DFT results

We ran r2SCAN on Bi2(SO4)3 in C2/c, monoclinic and found that its static-lattice bulk modulus is 38 GPa, its isobaric heat capacity at 300 K is 284 J/(mol K) and its specific heat (300 K) is 0.401 J/(g K).
When BaNi2Ge in R-3m, rhombohedral is calculated with r2SCAN, the distance to the convex hull is 36 meV per atom, the cohesive energy is 4.18 eV per atom, the density of states at the Fermi level is 0.71 per eV per atom, the Sommerfeld constant without mass enhancement is 6.68 mJ/(mol K²) and the mass density is 6.64 g/cm3.
We ran r2SCAN on VFe4Ir15 in P4/mmm, tetragonal and found that its distance to the convex hull is 21 meV per atom, its cohesive energy is 6.69 eV per atom, its density of states at the Fermi level is 0.86 per eV per atom, its Sommerfeld constant without mass enhancement is 40.8 mJ/(mol K²), its mass density is 19 g/cm3 and its ΔHf (incl. SOC) is -0.188 eV per atom.
When trigonal Li2ZrF6 is calculated with r2SCAN, the vibrational entropy at 50 K is 9.9 J/(mol K), the vibrational entropy at 100 K is 44.1 J/(mol K), the vibrational entropy at 200 K is 126.0 J/(mol K), the vibrational entropy at 298 K is 194.4 J/(mol K), the vibrational entropy at 600 K is 335.7 J/(mol K) and the vibrational entropy at 1000 K is 446.4 J/(mol K).
When GaTe (C2/m) is measured, the heat capacity is 11.816 cal/(mol K) (298 K) and the standard entropy is 85.35 J/(mol K) (298 K). When rock-salt GaTe in Fm-3m, cubic is calculated with PET-OMAD-S (machine-learned potential), the isotropically averaged linear thermal expansion coefficient (TEC) at 300 K is 28.50 ppm/°C, the average Grüneisen parameter at 300 K is 2.872, the heat capacity at constant pressure (300 K) is 52.58 J/(mol K) and the entropy S at T = 298.15 K is 92.00 J/(mol K).
We ran PBEsol on AgBaAs in P-6m2, hexagonal and found that its entropy S at T = 298.15 K is 133.95 J/(mol K).
When TlCdCl3 in Pnma, orthorhombic is calculated with r²SCAN+rVV10, the isochoric molar heat capacity at 50 K is 59.0 J/(mol K), the isochoric molar heat capacity at 100 K is 95.0 J/(mol K), the isochoric molar heat capacity at 200 K is 115.5 J/(mol K), the isochoric molar heat capacity at 298 K is 120.5 J/(mol K), the isochoric molar heat capacity at 600 K is 123.5 J/(mol K) and the isochoric molar heat capacity at 1000 K is 124.5 J/(mol K).
We ran r2SCAN on HgInF in P4/nmm, tetragonal and found that its distance to the convex hull is 26 meV per atom, its cohesive energy is 2.48 eV per atom, its density of states at the Fermi level is 0.10 per eV per atom, its Sommerfeld constant without mass enhancement is 0.69 mJ/(mol K²), its mass density is 8.52 g/cm3 and its ΔHf (incl. SOC) is -1.217 eV per atom.